DFT results

According to r2SCAN, tetragonal IrPd4In5 (P4/mmm) has a perceptual lightness L* of 72, an a* value of 5, a CIELAB b* (+ yellow, − blue) of 2 and a CIELAB chroma C* of 5.

At the r2SCAN level, monoclinic La3Ni4Zn7 (C2/m) shows a perceptual lightness L* of 82, an a* value of 0.00, a CIELAB b* (+ yellow, − blue) of 2 and a CIELAB chroma C* of 2.

According to r2SCAN, Ta5Nb3 (P4/mmm) has a perceptual lightness L* of 71, an a* value of 5, a CIELAB b* (+ yellow, − blue) of -4 and a CIELAB chroma C* of 7.

According to r²SCAN+rVV10, tetragonal Ba2Sr4As3F2 (I4/mmm) has a perceptual lightness L* of 58, an a* value of 0.00, a CIELAB b* (+ yellow, − blue) of -7 and a CIELAB chroma C* of 7.

At the r2SCAN level, tetragonal SrZrPt (P4/nmm) shows a perceptual lightness L* of 74, an a* value of 4, a CIELAB b* (+ yellow, − blue) of 20 and a CIELAB chroma C* of 21.

According to r2SCAN, hexagonal Hf6RuSb2 (P-62m) has a perceptual lightness L* of 77, an a* value of -1, a CIELAB b* (+ yellow, − blue) of 3 and a CIELAB chroma C* of 3.

At the r2SCAN level, hexagonal Ti3RhC2 (P6_3/mmc) shows a perceptual lightness L* of 77, an a* value of 5, a CIELAB b* (+ yellow, − blue) of 4 and a CIELAB chroma C* of 6.

According to r2SCAN, hexagonal Sc3Mg3PdAu2 (P-62m) has a perceptual lightness L* of 81, an a* value of -1, a CIELAB b* (+ yellow, − blue) of 7 and a CIELAB chroma C* of 7.